Calculated properties

Cs4Au2BiP [Amm2]
functional: r2SCAN+rVV10
density of states effective mass for electrons: 0.77 m_e
effective conduction band density of states (300 K): 1.7e+19 per cm³
energy offset of the second conduction band from the first: 0.63 eV
hole effective mass: 1.4 m_e
density of states effective mass of holes: 1.4 m_e
effective valence band density of states (300 K): 4.3e+19 per cm³

Y2LaRb3S6 [C2/m]
functional: r2SCAN+rVV10
density of states effective mass for electrons: 1.4 m_e
effective conduction band density of states (300 K): 4e+19 per cm³
energy offset of the second conduction band from the first: 0.34 eV
hole effective mass: 1.1 m_e
density of states effective mass of holes: 2.0 m_e
effective valence band density of states (300 K): 7.2e+19 per cm³